Simulation summary

Calculations on interstitial Cu in rutile SnO2 (space group P42/mnm) with r2SCAN with HSE06 band edges yield a spectral width of the emission at T = 300 K (h⁺ capture, initial q = +1) of 0.59 eV.
With DFT-r2SCAN, we obtain for PrGa2 (space group P6/mmm) a rigidity modulus of 61.2 GPa, a tensile modulus of 145 GPa, a Poisson ratio (ν) of 0.18, a mass density of 6.77 g/cc, a bulk modulus B of 74.8 GPa and a universal anisotropy factor AU of 0.13.